Q: What does DFT (r2SCAN) give for NaBeGaCl4 [P21/m]?
A: The avg. Bader charge (Na) is 0.90 e, the avg. Bader charge (Be) is 1.72 e, the avg. Bader charge (Ga) is 0.79 e and the avg. Bader charge (Cl) is -0.85 e.